Calculated properties

formula, space group, functional, result
β-dicobalt diphosphate, -, HISS, conventional cell volume (22 atoms) 236.8 Å³
Co2Zn2GaAl3, C2/m, PBE, volume of the conventional unit cell 491.2 Å³; number of formula units Z 4